Calculated properties

r2SCAN+U gives orthorhombic Li2FeF4 in Pbam a unit cell volume (Z = 2) of 149.8 Å³.